Computed values

According to r2SCAN, the calcium titanium rhodium arsenide Ca2TiRh4As3 (No. 115) has an electron occupation of the 3d subshell per titanium atom of 2.8, a titanium 3d band centre (filled states only, Fermi level at zero) of -2.28 eV, an electron occupation of the 4d subshell per rhodium atom of 8.4, a rhodium 4d band centre (filled states only, Fermi level at zero) of -2.94 eV, an electron occupation of the 4s subshell per arsenic atom of 1.6 and an arsenic 4s band centre (filled states only, Fermi level at zero) of -12.13 eV.
According to a fit to the RPA's screening (on r2SCAN's bands), SiAs4Se8 (No. 2) has an inverse screening length of 1.17 Å⁻¹.